DFT results

perovskite Ti3AlC by PBEsol+DMFT => γ 7.670 mJ/(mol K²)
orthorhombic CdZnTeSe (space group I212121, No. 24) by r2SCAN+rVV10 => heat capacity C_v at 50 K 43.2 J/(mol K), heat capacity C_v at 100 K 74.4 J/(mol K), heat capacity C_v at 200 K 92.0 J/(mol K), heat capacity C_v at 298 K 96.0 J/(mol K), heat capacity C_v at 600 K 98.8 J/(mol K), heat capacity C_v at 1000 K 99.6 J/(mol K)
orthorhombic NbPdSi (space group Pnma, No. 62), -2.4% equibiaxial strain in (010) by PBEsol+DMFT => γ 4.230 mJ/(mol K²)
orthorhombic Ti6MoIr5 (space group Cmmm, No. 65) by r2SCAN => hull distance 23 meV/atom, cohesive energy E_c 6.65 eV/atom, density of states at the Fermi level 0.63 per eV per atom, bare linear specific-heat coefficient γ_b 17.8 mJ/(mol K²), D_calc 12.48 g/cm³, E_form (SOC) -0.867 eV/atom
orthorhombic Nb12ZnGa3 (space group Pmmm, No. 47) by r2SCAN => hull distance 52 meV/atom, cohesive energy E_c 5.63 eV/atom, density of states at the Fermi level 1.30 per eV per atom, bare linear specific-heat coefficient γ_b 49.1 mJ/(mol K²), D_calc 8.41 g/cm³
orthorhombic SrLaGa3O7 (space group Cmm2, No. 35) by r2SCAN => lattice vibrational entropy at 50 K 24 J/(mol K), lattice vibrational entropy at 100 K 79 J/(mol K), lattice vibrational entropy at 200 K 185 J/(mol K), lattice vibrational entropy at 298 K 270 J/(mol K), lattice vibrational entropy at 600 K 451 J/(mol K), lattice vibrational entropy at 1000 K 596 J/(mol K)
orthorhombic Ba4Nb14O23 (space group Cmmm, No. 65) by r2SCAN => hull distance 0.0 meV/atom, cohesive energy E_c 6.74 eV/atom, density of states at the Fermi level 0.24 per eV per atom, bare linear specific-heat coefficient γ_b 23.4 mJ/(mol K²), D_calc 6.83 g/cm³
orthorhombic MnB4 (space group Immm, No. 71), +0.5% equibiaxial strain in (001) by PBEsol+DMFT => γ 10.585 mJ/(mol K²)